Calculated properties

According to r2SCAN+U, MnGa2WO8 (Cmmm) (at 300 K) has a frequency below which heat is carried in 100 nm grains (50%) of 130 cm-1 and a frequency below which heat is carried in 100 nm grains (90%) of 348 cm-1.
According to DFT (r2SCAN), KGa(SeO3)2 (Pnma) (at 300 K) has a frequency below which heat is carried in 100 nm grains (50%) of 64 cm-1 and a frequency below which heat is carried in 100 nm grains (90%) of 172 cm-1.
According to r2SCAN+rVV10, Ba2F2Te (I4/mmm) (at T = 300 K) has a frequency below which heat is carried in 100 nm grains (50%) of 64 cm-1 and a frequency below which heat is carried in 100 nm grains (90%) of 202 cm-1.
At the r2SCAN+rVV10 level, SnGeSe2 (Pmc21) (at 300 K) shows a frequency below which heat is carried in 100 nm grains (50%) of 50 cm-1 and a frequency below which heat is carried in 100 nm grains (90%) of 139 cm-1.
At the DFT (r2SCAN) level, HgZn3S4 (Pmn21) (at 300 K) shows a frequency below which heat is carried in 100 nm grains (50%) of 74 cm-1 and a frequency below which heat is carried in 100 nm grains (90%) of 136 cm-1.
At the r2SCAN+rVV10 level, Sr2Ca2Bi2O (I4/mmm) (at 300 K) shows a frequency below which heat is carried in 100 nm grains (50%) of 59 cm-1 and a frequency below which heat is carried in 100 nm grains (90%) of 211 cm-1.
According to r2SCAN+rVV10, P2Se6TbTl (P21) (at T = 600 K) has a frequency below which heat is carried in 100 nm grains (50%) of 22 cm-1 and a frequency below which heat is carried in 100 nm grains (90%) of 61 cm-1.
At the DFT (r2SCAN) level, N3ScW (P21/m) (at T = 300 K) shows a frequency below which heat is carried in 100 nm grains (50%) of 97 cm-1 and a frequency below which heat is carried in 100 nm grains (90%) of 247 cm-1.
At the r2SCAN+rVV10 level, BeTe4Zn3 (I-42m) (at T = 300 K) shows a frequency below which heat is carried in 100 nm grains (50%) of 54 cm-1 and a frequency below which heat is carried in 100 nm grains (90%) of 100 cm-1.
According to r2SCAN+rVV10, Ag2AlInSe4 (I-4) (at T = 300 K) has a frequency below which heat is carried in 100 nm grains (50%) of 35 cm-1 and a frequency below which heat is carried in 100 nm grains (90%) of 92 cm-1.
According to DFT (r2SCAN), La5NO2S4 (C2/m) (at T = 300 K) has a frequency below which heat is carried in 100 nm grains (50%) of 55 cm-1 and a frequency below which heat is carried in 100 nm grains (90%) of 129 cm-1.
At the DFT (r2SCAN) level, CuGd2O4 (Cmce) (at T = 300 K) shows a frequency below which heat is carried in 100 nm grains (50%) of 80 cm-1 and a frequency below which heat is carried in 100 nm grains (90%) of 409 cm-1.
At the DFT (r2SCAN) level, Sr2ZnS3 (Pnma) (at 300 K) shows a frequency below which heat is carried in 100 nm grains (50%) of 60 cm-1 and a frequency below which heat is carried in 100 nm grains (90%) of 138 cm-1.
According to DFT (r2SCAN), CdSiN2 (Pna21) (at 600 K) has a frequency below which heat is carried in 100 nm grains (50%) of 79 cm-1 and a frequency below which heat is carried in 100 nm grains (90%) of 420 cm-1.
At the r2SCAN+rVV10 level, Ga2AlAsTe3 (Cm) (at 300 K) shows a frequency below which heat is carried in 100 nm grains (50%) of 55 cm-1 and a frequency below which heat is carried in 100 nm grains (90%) of 100 cm-1.
According to DFT (r2SCAN), Zn2SeS (R3m) (at 300 K) has a frequency below which heat is carried in 100 nm grains (50%) of 65 cm-1 and a frequency below which heat is carried in 100 nm grains (90%) of 119 cm-1.
According to r2SCAN+U, Co2F6Sr (P-31m) (at T = 300 K) has a frequency below which heat is carried in 100 nm grains (50%) of 64 cm-1 and a frequency below which heat is carried in 100 nm grains (90%) of 175 cm-1.
At the DFT (r2SCAN) level, BeIn2S4 (I-42m) (at T = 600 K) shows a frequency below which heat is carried in 100 nm grains (50%) of 49 cm-1 and a frequency below which heat is carried in 100 nm grains (90%) of 88 cm-1.
According to r2SCAN+U, BiCoO6Ru (P312) (at T = 300 K) has a frequency below which heat is carried in 100 nm grains (50%) of 85 cm-1 and a frequency below which heat is carried in 100 nm grains (90%) of 305 cm-1.
At the r2SCAN+rVV10 level, BaMgSb2Sn (Cmc21) (at T = 300 K) shows a frequency below which heat is carried in 100 nm grains (50%) of 37 cm-1 and a frequency below which heat is carried in 100 nm grains (90%) of 83 cm-1.
According to DFT (r2SCAN), AgCaSe3Y (P21/m) (at T = 300 K) has a frequency below which heat is carried in 100 nm grains (50%) of 40 cm-1 and a frequency below which heat is carried in 100 nm grains (90%) of 168 cm-1.
At the DFT (r2SCAN) level, double perovskite O6OsSr2Y (at T = 600 K) shows a frequency below which heat is carried in 100 nm grains (50%) of 62 cm-1 and a frequency below which heat is carried in 100 nm grains (90%) of 215 cm-1.
According to DFT (r2SCAN), Gd2Ge2O7 (Fd-3m) (at T = 600 K) has a frequency below which heat is carried in 100 nm grains (50%) of 87 cm-1 and a frequency below which heat is carried in 100 nm grains (90%) of 298 cm-1.
At the r2SCAN+U level, C2MnO6Zn (R-3) (at T = 300 K) shows a frequency below which heat is carried in 100 nm grains (50%) of 102 cm-1 and a frequency below which heat is carried in 100 nm grains (90%) of 234 cm-1.
At the DFT (r2SCAN) level, Y3RuO6 (R-3) (at 300 K) shows a frequency below which heat is carried in 100 nm grains (50%) of 84 cm-1 and a frequency below which heat is carried in 100 nm grains (90%) of 203 cm-1.
At the r2SCAN+U level, FeGeMgO4 (Imma) (at T = 600 K) shows a frequency below which heat is carried in 100 nm grains (50%) of 113 cm-1 and a frequency below which heat is carried in 100 nm grains (90%) of 272 cm-1.
At the r2SCAN+U level, MnO6Si2Sr (C2/c) (at T = 600 K) shows a frequency below which heat is carried in 100 nm grains (50%) of 103 cm-1 and a frequency below which heat is carried in 100 nm grains (90%) of 541 cm-1.
At the DFT (r2SCAN) level, stillwellite-type AsBBaO5 (at T = 300 K) shows a frequency below which heat is carried in 100 nm grains (90%) of 641 cm-1.
According to DFT (r2SCAN), half-Heusler TiIrSb (F-43m) (at 600 K) has a frequency below which heat is carried in 100 nm grains (50%) of 82 cm-1 and a frequency below which heat is carried in 100 nm grains (90%) of 169 cm-1.
At the DFT (r2SCAN) level, La2O11Ti4 (C2/c) (at T = 300 K) shows a frequency below which heat is carried in 100 nm grains (50%) of 63 cm-1 and a frequency below which heat is carried in 100 nm grains (90%) of 272 cm-1.
According to r2SCAN+U, CuNi2(PO4)2 (P21/c) (at 600 K) has a frequency below which heat is carried in 100 nm grains (50%) of 80 cm-1 and a frequency below which heat is carried in 100 nm grains (90%) of 196 cm-1.
At the r2SCAN+U level, AsFeO6Sr2 (Fm-3m) (at T = 600 K) shows a frequency below which heat is carried in 100 nm grains (50%) of 123 cm-1 and a frequency below which heat is carried in 100 nm grains (90%) of 325 cm-1.